PBEsol+DMFT run on Ta5NbC4 [P4/m], external pressure of 6 GPa finished: electronic heat capacity coefficient = 10.64 mJ/(mol K²)
PBEsol+DMFT run on LuTi2Ir2 [Fmmm] finished: electronic heat capacity coefficient = 12.770 mJ/(mol K²)
PBEsol+DMFT run on TiCoGe [P-62m], +3.6% biaxial strain in the (0001) plane finished: electronic heat capacity coefficient = 12.192 mJ/(mol K²)
r²SCAN+rVV10 run on Cs3Y2HfS6 [C2/m] finished: convex hull distance ΔE_hull = 50 meV atom⁻¹, energy of cohesion = 5.01 eV/atom, total DOS at the Fermi energy = 0.31 per eV per atom, bare Sommerfeld coefficient = 8.8 mJ/(mol K²), density ρ = 4.85 g/cm^3, ΔEf with SOC = -1.994 eV/atom
PBEsol+DMFT run on Co6BSnPb [F-43m] finished: electronic heat capacity coefficient = 59.319 mJ/(mol K²)
r2SCAN meta-GGA run on ScNbIr2Bi2 [Pmn21] finished: CV,m at 50 K = 50.4 J/(mol K), CV,m at 100 K = 103.2 J/(mol K), CV,m at 200 K = 135.0 J/(mol K), CV,m at 298 K = 142.8 J/(mol K), CV,m at 600 K = 147.6 J/(mol K), CV,m at 1000 K = 148.8 J/(mol K)
r²SCAN+rVV10 run on Hg(HF)2(AsF6)2 [P-1] finished: phonon entropy Sph(50 K) = 65 J/(mol K), phonon entropy Sph(100 K) = 156 J/(mol K), phonon entropy Sph(200 K) = 312 J/(mol K), phonon entropy Sph(298 K) = 439 J/(mol K), phonon entropy Sph(600 K) = 714 J/(mol K), phonon entropy Sph(1000 K) = 937 J/(mol K)
r2SCAN meta-GGA run on WRuZn [P4/nmm] finished: convex hull distance ΔE_hull = 66 meV atom⁻¹, energy of cohesion = 5.32 eV/atom, total DOS at the Fermi energy = 0.27 per eV per atom, bare Sommerfeld coefficient = 1.89 mJ/(mol K²), density ρ = 13.46 g/cm^3, ΔEf with SOC = -0.071 eV/atom
PBEsol+DMFT run on Re7Fe [Fm-3m] finished: electronic heat capacity coefficient = 19.448 mJ/(mol K²)
r2SCAN meta-GGA run on glassy CuY (atomic ratio Cu:Y = 74:26) (remark: a learned potential made the glass) finished: D(EF) = 0.50 per eV per atom, γ_band = 1.4 ×10⁻⁴ k_B/K per atom
harmonic phonons (r²SCAN+U, with PBEsol+U's Born charges) run on Ba4MnTiO8 [Cmmm] finished: ratio of upper to lower edge of the lowest phonon band gap (r2SCAN+U, 1 if no gap) = 1.03, phonon zero-point energy EZP from r2SCAN with a Hubbard U correction = 52.7 meV atom⁻¹, vibrational contribution to the entropy at T = 298 K from r2SCAN with a Hubbard U correction = 333 J/(mol K), vibrational heat capacity Cv at 298 K from r2SCAN+U harmonic phonons = 293 J/(mol K)
r2SCAN meta-GGA run on Zn2AlCr3Se8 [R-3m] finished: phonon entropy Sph(50 K) = 38 J/(mol K), phonon entropy Sph(100 K) = 137 J/(mol K), phonon entropy Sph(200 K) = 316 J/(mol K), phonon entropy Sph(298 K) = 441 J/(mol K), phonon entropy Sph(600 K) = 676 J/(mol K), phonon entropy Sph(1000 K) = 853 J/(mol K)
self-consistent phonons (a learned potential corrected by r²SCAN, on DFT's structure as the potential relaxed it when warm) run on Ag2CuSbO4 [P1] finished: minimum T with no imaginary phonon modes (SCPH + r²SCAN-corrected MLIP) = 0.0 K, σ^A (300 K, SCPH, r2SCAN-corrected MLIP, no zero-point motion) = 0.32, lowest static phonon frequency among unit-cell-doubling modes at room temperature from SCPH using an r²SCAN-corrected interatomic potential = 24 1/cm, static frequency of the lowest-lying zone-centre optic mode at room temperature by SCPH with an interatomic potential corrected to the r2SCAN level = 51 1/cm, static frequency of the softest supercell mode at room temperature from SCPH with an r2SCAN-corrected MLIP = 24 1/cm, SCPH vibrational entropy S_vib at room temperature (r2SCAN-corrected potential) = 254.4 J/(mol K)
r2SCAN meta-GGA run on Ca3Zn4 [Cmcm] finished: convex hull distance ΔE_hull = 5 meV atom⁻¹, energy of cohesion = 2.01 eV/atom, total DOS at the Fermi energy = 0.57 per eV per atom, bare Sommerfeld coefficient = 9.38 mJ/(mol K²), density ρ = 3.85 g/cm^3
r²SCAN+rVV10 run on Ag4CuSe4 [P1] finished: convex hull distance ΔE_hull = 83 meV atom⁻¹, energy of cohesion = 3.12 eV/atom, total DOS at the Fermi energy = 0.30 per eV per atom, bare Sommerfeld coefficient = 6.39 mJ/(mol K²), density ρ = 6.82 g/cm^3
r²SCAN+rVV10 run on InGa2Te4 [P-42m] finished: convex hull distance ΔE_hull = 104 meV atom⁻¹, energy of cohesion = 2.98 eV/atom, total DOS at the Fermi energy = 0.37 per eV per atom, bare Sommerfeld coefficient = 6.16 mJ/(mol K²), density ρ = 5.52 g/cm^3, ΔEf with SOC = -0.298 eV/atom
r2SCAN meta-GGA run on BaRhGa2 [Pmmn] finished: convex hull distance ΔE_hull = 76 meV atom⁻¹, energy of cohesion = 3.90 eV/atom, total DOS at the Fermi energy = 0.63 per eV per atom, bare Sommerfeld coefficient = 5.92 mJ/(mol K²), density ρ = 6.66 g/cm^3
r2SCAN meta-GGA run on Ta3Zn [P4/mmm] finished: convex hull distance ΔE_hull = 75 meV atom⁻¹, energy of cohesion = 6.34 eV/atom, total DOS at the Fermi energy = 0.78 per eV per atom, bare Sommerfeld coefficient = 7.32 mJ/(mol K²), density ρ = 14.88 g/cm^3, ΔEf with SOC = -0.004 eV/atom
r2SCAN meta-GGA run on Fe6PdPt [Cmmm] finished: convex hull distance ΔE_hull = 61 meV atom⁻¹, energy of cohesion = 4.81 eV/atom, total DOS at the Fermi energy = 0.60 per eV per atom, bare Sommerfeld coefficient = 11.28 mJ/(mol K²), density ρ = 10.18 g/cm^3, ΔEf with SOC = -0.090 eV/atom
PBEsol+DMFT run on Hf3Fe2Ni [I4/mmm], I4/mmm ordering, 56% unlike pairs finished: electronic heat capacity coefficient = 11.934 mJ/(mol K²)
r2SCAN meta-GGA run on AuSn with 4 of 10 Au atoms replaced by Pt finished: relative formation volume ΔVf/V_elements = -1.61 %, formation energy (E_form) = -0.3736 eV/atom, energy relative to competing phases = 0.0098 eV/atom
a learned potential, harmonic, at constant volume, without any electrons' part, on a structure that the potential relaxed and DFT didn't run on Rh2InP [Pmmn] finished: harmonic vibrational heat capacity at T = 298 K using a machine-learning force field (MLFF) = 91.2 J/(mol K)
r2SCAN meta-GGA run on YMgCuAu [F-43m] finished: convex hull distance ΔE_hull = 74 meV atom⁻¹, energy of cohesion = 3.78 eV/atom, total DOS at the Fermi energy = 0.55 per eV per atom, bare Sommerfeld coefficient = 5.20 mJ/(mol K²), density ρ = 8.00 g/cm^3, ΔEf with SOC = -0.509 eV/atom
r2SCAN meta-GGA run on NbGaAl2 [I-4m2] finished: convex hull distance ΔE_hull = 22 meV atom⁻¹, energy of cohesion = 4.55 eV/atom, total DOS at the Fermi energy = 0.14 per eV per atom, bare Sommerfeld coefficient = 1.36 mJ/(mol K²), density ρ = 5.76 g/cm^3